Calculated properties

NiAs-type SnCu, 300 K by r2SCAN meta-GGA => phonon frequency below which 50% of the heat is carried 50 cm-1, phonon frequency below which 90% of the heat is carried 142 cm-1
Mn2Ba3S7 [No. 139], 300 K by r2SCAN meta-GGA => phonon frequency below which 50% of the heat is carried 51 cm-1, phonon frequency below which 90% of the heat is carried 192 cm-1
CoCuYBaO5 [No. 99], 300 K by r2SCAN+U => phonon frequency below which 50% of the heat is carried 68 cm-1, phonon frequency below which 90% of the heat is carried 300 cm-1
spinel CdY2S4, 600 K by r2SCAN+rVV10 => phonon frequency below which 50% of the heat is carried 30 cm-1, phonon frequency below which 90% of the heat is carried 116 cm-1
αII-VO5P, 300 K by r2SCAN+rVV10 => phonon frequency below which 50% of the heat is carried 117 cm-1, phonon frequency below which 90% of the heat is carried 333 cm-1
EuSeO3Cl [No. 62], 300 K by r2SCAN meta-GGA => phonon frequency below which 50% of the heat is carried 37 cm-1, phonon frequency below which 90% of the heat is carried 152 cm-1
VMnSbO6 [No. 60], 600 K by r2SCAN+U => phonon frequency below which 50% of the heat is carried 79 cm-1, phonon frequency below which 90% of the heat is carried 234 cm-1
Cs2MnF5 [P4/mmm], at 300 K by r2SCAN+U => phonon frequency below which 50% of the heat is carried 44 cm-1, phonon frequency below which 90% of the heat is carried 292 cm-1
Zn2GeSiAs4 [No. 82], 600 K by r2SCAN meta-GGA => phonon frequency below which 50% of the heat is carried 47 cm-1, phonon frequency below which 90% of the heat is carried 105 cm-1
ErTaO4 [P2/c], at 600 K by r2SCAN meta-GGA => phonon frequency below which 50% of the heat is carried 69 cm-1, phonon frequency below which 90% of the heat is carried 409 cm-1
Cr3CoMg2S8 [No. 166], 300 K by r2SCAN meta-GGA => phonon frequency below which 50% of the heat is carried 64 cm-1, phonon frequency below which 90% of the heat is carried 165 cm-1
Al2CaBa2P4 [No. 12], 600 K by r2SCAN+rVV10 => phonon frequency below which 50% of the heat is carried 54 cm-1, phonon frequency below which 90% of the heat is carried 201 cm-1
CrAl3S6 [No. 146], 300 K by r2SCAN meta-GGA => phonon frequency below which 50% of the heat is carried 83 cm-1, phonon frequency below which 90% of the heat is carried 181 cm-1
MnSrGe [No. 129], 600 K by r2SCAN+rVV10 => phonon frequency below which 50% of the heat is carried 71 cm-1, phonon frequency below which 90% of the heat is carried 133 cm-1
AgNi2TeO6 [P1], at 600 K by r2SCAN+U => phonon frequency below which 50% of the heat is carried 57 cm-1, phonon frequency below which 90% of the heat is carried 129 cm-1
marcasite FeS2 [Pnnm], at 300 K by r2SCAN meta-GGA => phonon frequency below which 50% of the heat is carried 188 cm-1, phonon frequency below which 90% of the heat is carried 292 cm-1
GeSi7O16 [P3121], at 300 K by r2SCAN meta-GGA => phonon frequency below which 50% of the heat is carried 57 cm-1, phonon frequency below which 90% of the heat is carried 194 cm-1
aluminogermanate sodalite Al3Na4Ge3O12I, 600 K by r2SCAN meta-GGA => phonon frequency below which 50% of the heat is carried 36 cm-1, phonon frequency below which 90% of the heat is carried 137 cm-1
AsP3 [No. 8], 600 K by r2SCAN+rVV10 => phonon frequency below which 50% of the heat is carried 80 cm-1, phonon frequency below which 90% of the heat is carried 157 cm-1
Co3BaO6 [No. 12], 300 K by r2SCAN+U => phonon frequency below which 50% of the heat is carried 205 cm-1, phonon frequency below which 90% of the heat is carried 350 cm-1
CsHoSiS4 [P212121], at 300 K by r2SCAN+rVV10 => phonon frequency below which 50% of the heat is carried 40 cm-1, phonon frequency below which 90% of the heat is carried 121 cm-1
Ga3O3(PO4) [R3m], at 600 K by r2SCAN meta-GGA => phonon frequency below which 50% of the heat is carried 72 cm-1, phonon frequency below which 90% of the heat is carried 234 cm-1
Bi2MgYbK2 [No. 115], 600 K by r2SCAN+rVV10 => phonon frequency below which 50% of the heat is carried 24 cm-1, phonon frequency below which 90% of the heat is carried 54 cm-1
ScGa3N4 [Cm], at 300 K by r2SCAN meta-GGA => phonon frequency below which 50% of the heat is carried 102 cm-1, phonon frequency below which 90% of the heat is carried 195 cm-1